First-principles data

formula  space group  theory  remark  formation enthalpy [eV atom⁻¹]
rhombohedral AlHfCN  R3m, No. 160  revTPSS  doubtful: it includes the strain energy of another functional's geometry  -1.0